Calculated properties

MgZn₈ [I4/mmm] by MACE-MPA-0 (machine-learned potential) -> unit cell volume (Z = 2) 280.6 Å³
CdPb₄Se₅ [I4/mmm] by r2SCAN -> unit cell volume 568.1 Å³, number of formula units Z 2
ordered HfS₁.₅Se₀.₅ [Cm] by r2SCAN+D3(BJ)+SOC -> unit cell volume 277.3 Å³, number of atoms in the cell 12, volume per atom 23.11 Å³
Cr₃CN₂ [R-3m] by PBE -> unit cell volume (hexagonal axes, Z = 3) 146.2 Å³